Calculated properties

Q: What does HSE06 hybrid DFT give for zinc-blende GeSi (F-43m)?
A: The magnetization M is 0.0 Bohr magnetons per atom.